## tetragonal CaMgZn₂O₄ (I4̄2m)
DFT (r2SCAN) results
rigidity modulus: 27.1 GPa
Young's modulus E: 74.9 GPa
Poisson ratio: 0.38
ρ: 4.18 g/cc
bulk modulus under hydrostatic loading: 87.2 GPa
universal anisotropy index (5G_V/GR + KV/KR − 6): 8.3

## orthorhombic Mn₃CoB₄ (Cmc2₁)
DFT (r2SCAN) results
rigidity modulus: 171 GPa
Young's modulus E: 413 GPa

## rhombohedral Sr₃Pm₃TlSnN₂ (R3̄m)
r2SCAN+rVV10 results
rigidity modulus: 50 GPa
Young's modulus E: 119 GPa

## hexagonal Ba₅Nb₃O₁₃ (P6₃/m)
DFT (PBEsol) results
rigidity modulus: 22 GPa
Young's modulus E: 59 GPa

## monoclinic RhPd₃Si₄ (Pm)
DFT (r2SCAN) results
rigidity modulus: 76.3 GPa
Young's modulus E: 200 GPa
Poisson ratio: 0.31
ρ: 7.66 g/cc
bulk modulus under hydrostatic loading: 174 GPa
universal anisotropy index (5G_V/GR + KV/KR − 6): 1.1

## ScTaIr2 (P4/mmm)
DFT (r2SCAN) results
rigidity modulus: 84.2 GPa
Young's modulus E: 223 GPa
Poisson ratio: 0.32
ρ: 15.6 g/cc
bulk modulus under hydrostatic loading: 207 GPa
universal anisotropy index (5G_V/GR + KV/KR − 6): 0.06

## orthorhombic Ca₃Cu₂Zn₂Si₄ (Immm)
DFT (r2SCAN) results
rigidity modulus: 47.2 GPa
Young's modulus E: 117 GPa
Poisson ratio: 0.24
ρ: 3.95 g/cc
bulk modulus under hydrostatic loading: 72.5 GPa
universal anisotropy index (5G_V/GR + KV/KR − 6): 0.40

## orthorhombic Fe₄RhAl₅ (Pmmm)
DFT (r2SCAN) results
rigidity modulus: 88.3 GPa
Young's modulus E: 220 GPa
Poisson ratio: 0.25
ρ: 6.06 g/cc
bulk modulus under hydrostatic loading: 141 GPa
universal anisotropy index (5G_V/GR + KV/KR − 6): 2.0